Crystal  Symmetry  Functional  Result
Ti4SnGeAs2Te4  I-42m  r2SCAN+D3(BJ)  cell volume V 482.0 Å³; number of atoms in the cell 24
Rb3Sc2AlSb3H3  R3  r2SCAN+SOC  cell volume V (hexagonal axes) 1076 Å³; number of formula units Z 3
tetragonal platinum gallium telluride (Pt8Ga2Te)  P4/mmm, no. 123  DFT-PBEsol  unit-cell volume 176.0 Å³; number of formula units Z 1; volume per atom 16.00 Å³
RuPt7  Fm-3m  PET-OMAD-S (machine-learned potential)  unit-cell volume 472.6 Å³; number of formula units Z 4; volume per atom 14.77 Å³
monoclinic VNi3 intermetallic  P2_1/m, no. 11  DFT-r2SCAN  volume of the unit cell (16 atoms) 173.8 Å³
tetragonal iron silicide (FeSi2)  P4_2/mnm, no. 136  TPSSh  volume of the unit cell (6 atoms) 85.55 Å³
orthorhombic palladium platinum arsenide (Pd2PtAs)  Cmcm, no. 63  DFT-r2SCAN  volume of the conventional unit cell 249.1 Å³; number of atoms in the cell 16; volume per atom 15.57 Å³
orthorhombic In5P3SO2  Pmm2, no. 25  MACE-MPA-0+D3(BJ) (machine-learned potential)  unit cell volume 266.9 Å³; number of atoms in the cell 11; volume per atom 24.27 Å³
Ru3Co4Ag  P1  PET-OMat-S (machine-learned potential)  cell volume V 103.2 Å³; number of formula units Z 1
orthorhombic barium copper oxide (Ba2CuO3)  Immm, no. 71  DFT-PBEsol  conventional cell volume 198.7 Å³; number of atoms in the cell 12
monoclinic barium tin oxide (BaSnO3)  C2/m, no. 12  DFT-PBEsol  volume of the conventional unit cell (20 atoms) 329.7 Å³
tetragonal Sr3Tl intermetallic  P4/mmm, no. 123  DFT-PBEsol  cell volume (Z = 1) 169.7 Å³
RbFe2S3  Cmcm  DFT-PBE  unit cell volume 549.4 Å³; number of atoms in the cell 24; volume per atom 22.89 Å³
SmPd5Si  P4/mmm  DFT-PBE  volume of the conventional unit cell (Z = 1) 119.1 Å³
Pt4Al5Ge  Cmmm  PET-OMAD-S (machine-learned potential)  unit cell volume (20 atoms) 302.0 Å³; volume per atom 15.10 Å³
orthorhombic Nb2Pt5Al intermetallic  Pmmm, no. 47  DFT-r2SCAN  volume of the conventional unit cell 125.3 Å³; number of atoms in the cell 8
monoclinic niobium titanium nickel silicide (NbTi2Ni2Si3)  Pm, no. 6  LAK  unit cell volume (Z = 1) 115.0 Å³; volume per atom 14.37 Å³
tetragonal Hf3FeAl4 intermetallic  P4/mmm, no. 123  DFT-r2SCAN  volume of the unit cell 133.5 Å³; number of formula units Z 1
ZrTiBr2  P3m1  PBE+D3(BJ)  conventional cell volume 89.69 Å³; number of formula units Z 1
tetragonal cadmium zinc sulfide (CdZnS2)  P-4m2, no. 115  PBE+D3  unit cell volume 88.34 Å³; number of formula units Z 1; volume per atom 22.09 Å³
tetragonal calcium iron nickel silicide (CaFeNiSi2)  I-4m2, no. 119  DFT-r2SCAN  unit cell volume 149.7 Å³; number of atoms in the cell 10
α-quartz GeO2  P3_121, no. 152  vdW-DF2  unit-cell volume (Z = 3) 131.3 Å³; volume per atom 14.59 Å³
CaF2-type PtAl2  -  DFT-r2SCAN  cell volume 205.5 Å³; number of formula units Z 4; volume per atom 17.12 Å³
Ti2PdRhZn2In2  P-4m2  DFT-HSE06  unit cell volume (8 atoms) 129.0 Å³